Computed values

PbHgF₆ (lead mercury fluoride) [R3̄, rhombohedral] by r2SCAN => density 6.78 g/cm³, energy above competing phases -11 meV/atom, cohesive energy 2.97 eV/atom
Bi₃SeS₂I₃ [P6₃cm, hexagonal] by r²SCAN+D4 => density 6.22 g/cm³, energy above competing phases 31 meV/atom
Zr3I2Br4 [Cm] by rev-vdW-DF2 => density 5.79 g/cm³, energy above competing phases 13 meV/atom
LiBaNbO₄ (lithium barium niobium oxide) [I4̄, tetragonal] by PBE => density 4.21 g/cm³, energy above competing phases 22 meV/atom, cohesive energy 6.01 eV/atom
LuGe2 [Cmcm] by r²SCAN+rVV10 => density 9.03 g/cm³, energy above competing phases -3 meV/atom, cohesive energy 4.86 eV/atom, states at Fermi level 0.35 per eV per atom
LiRh2In [Fm-3m] by r2SCAN => density 9.22 g/cm³, cohesive energy 4.06 eV/atom, states at Fermi level 0.51 per eV per atom
RbFe(OH)F₃ [Pnma, orthorhombic] by r2SCAN => density 3.80 g/cm³, cohesive energy 4.21 eV/atom
Ag₇ZrF₁₅ (silver zirconium fluoride) [Cm, monoclinic] by r2SCAN => density 5.72 g/cm³, energy above competing phases 17 meV/atom, cohesive energy 3.57 eV/atom